{"compound": "BaW2O4(PO4)2", "space_group": "P21/c", "system": "temperature: 300", "method": "hybrid DFT (HSE06)", "c-axis κl at T = 300 K obtained by solving the BTE at the HSE06 level [W/(m K)]": 2.02}
{"compound": "Ti4K2O9", "space_group": "No. 12", "system": "temperature: 300", "method": "hybrid DFT (HSE06)", "c-axis κl at T = 300 K obtained by solving the BTE at the HSE06 level [W/(m K)]": 2.04}
{"compound": "TlAuZr", "space_group": "No. 216", "system": "temperature: 300", "method": "hybrid DFT (HSE06)", "c-axis κl at T = 300 K obtained by solving the BTE at the HSE06 level [W/(m K)]": 9.48}